Calculated properties

Formula & Space group & Theory & Remark & Net moment [μB per formula unit] \\
\hline
BaCa2CuSi2O8 & P-3m1 & MVS & another spin order may be lower & 1.00 \\
KV8O13 & P1 & r2SCAN meta-GGA & another spin order may be lower & 0.97 \\
PtGaO4 & I41md & r2SCAN meta-GGA & - & 1.00 \\
MnNiAs & F-43m & r2SCAN meta-GGA & - & 4.01 \\
PbMn2Cl6 & P-31m & HSE06 hybrid DFT & other calculations of this phase find no net moment & 10.00 \\
Pb(SCN)2 & C2/c & r2SCAN meta-GGA & - & 0.00 \\
orthorhombic zirconium tungsten boride ZrW$_2$B$_4$ & Immm & DFT (PBEsol) & - & 0.00 \\
cubic nickel germanide Ni$_7$Ge & Fm-3m & DFT-LDA & - & 2.22 \\
cubic La$_2$BeGeO$_6$ & Fm-3m & r2SCAN meta-GGA & - & 0.00 \\
tetragonal tungsten boride W$_5$B$_4$ & P-4m2 & r2SCAN meta-GGA & - & 0.00 \\
trigonal Ac$_2$TeS$_2$ & P-3m1 & r²SCAN+rVV10 & - & 0.00 \\
tetragonal MnCo$_2$Pd intermetallic & P4mm & AM05 & another spin order may be lower & 7.30 \\